Computed values

Compound, Symmetry, Case, Method, Remark, Result
PtF₃ (platinum trifluoride), P321, -, PET-MAD-S 1.6 (machine-learned potential), -, formation energy -1.26 eV per atom
CsKCd₂Cl₆, Cmcm, -, r2SCAN+rVV10, -, mean Bader basin volume (Cs) 33.1 Å³; mean Bader basin volume (K) 20.8 Å³; mean Bader basin volume (Cd) 16.9 Å³; mean Bader basin volume (Cl) 30.0 Å³
BaZr₂O₅, C2/m, -, r²SCAN, -, shear modulus 53.9 GPa; Young's modulus 141 GPa; Poisson ratio 0.31; density 5.44 g/cm³; hydrostatic bulk modulus 121 GPa; universal anisotropy index 0.71
C₁₀H₉NO₆Zn, P-1, -, r2SCAN+rVV10, -, "electrons per atom (filled shells, N 2p) 4.1; band centre from the valence band top (filled shells, N 2p) -6.89 eV; electrons per atom (filled shells, H 1s) 0.7; band centre from the valence band top (filled shells, H 1s) -5.94 eV; electrons per atom (filled shells, Zn 3d) 9.9; band centre from the valence band top (filled shells, Zn 3d) -4.26 eV"
RbVO₂(SO₄)·3H₂O, P2₁, -, r2SCAN shifted to the HSE06 gap, -, refractive index at 589 nm (along a) 1.64; refractive index at 589 nm (along b) 1.67; refractive index at 589 nm (perpendicular to the ab plane) 1.76
LiCrHfSe₄, P2/m, -, r²SCAN, -, energy above hull 5 meV/atom; cohesive energy 4.38 eV/atom; density 5.92 g/cm³; formation energy with spin-orbit coupling -1.298 eV/atom
HfZrTi₂As₂, I4mm, -, r²SCAN, -, calculated band gap 0.00 eV
BaRu(AsO₄)₂, P-3, -, r²SCAN, without LO-TO splitting, highest zone-center phonon frequency 896 cm⁻¹
Ag3(CO3)2, P-1, -, r2SCAN+rVV10, -, elastic constant (C44) 23.5 GPa; elastic constant (C55) 8.5 GPa; elastic constant (C66) 16.3 GPa; elastic constant (C14) 6.1 GPa; elastic constant (C15) 0.4 GPa; elastic constant (C16) 5.3 GPa
monoclinic zirconia, -, yttrium-niobium pair (Y_Zr–Nb_Zr), HSE, -, binding energy (positive if they attract) (Nb_Zr(+1) + Y_Zr(0) → Nb_Zr–Y_Zr(+1)) 0.14 eV; binding energy (positive if they attract) (Nb_Zr(+1) + Y_Zr(-1) → Nb_Zr–Y_Zr(0)) 0.29 eV; binding energy (positive if they attract) (Nb_Zr(0) + Y_Zr(-1) → Nb_Zr–Y_Zr(-1)) 0.07 eV; binding energy (positive if they attract) (Nb_Zr(-1) + Y_Zr(-1) → Nb_Zr–Y_Zr(-2)) -0.12 eV
CoHF₃, P2₁/c, -, r2SCAN+U+rVV10, -, Neel temperature 8.4 K; mean field temperature 20 K; Curie Weiss temperature -24 K
ZrSnS₂, P6₃/mmc, -, r²SCAN, -, magnetisation 0.085 T; spin polarisation at Fermi level 53 %
CaMnC, P4/nmm, "double counting: following, kelvin: 600", r2SCAN+DMFT at 600 K, -, "magnetic ions' share of the states at the poorer edge of the gap by DMFT, taken as 0 if there is no gap or a wide band sets it 0.00 %"
BaFeRuP₂, I-4m2, -, r²SCAN, -, states at the Fermi level 0.21 per eV per atom
TiTaMn₄, P6₃mc, -, GGA-PBEsol, -, formation energy -0.25 eV per atom
Ca3NbPd12, P4/mmm, -, r²SCAN, -, formation energy -0.52 eV per atom